- C₈H₁₆N₂O₃ in P-1: r2SCAN+rVV10 me* at 8° from [10−1] 1.7 mₑ, me* at 10° from [101] 6.0 mₑ, me* (⊥ ac) 33 mₑ
- Pt₆TlSn in P4/mmm: r2SCAN bare Drude plasma energy 2.69 eV, lowest plasmon energy ħω_pl 22.33 eV, solar absorptance of an opaque sample 39 %, fraction of daylight transmitted by a 10-nm-thick film 11 %, hyperbolic window width 0.00 eV, interband ε2 averaged over 800–2500 nm 31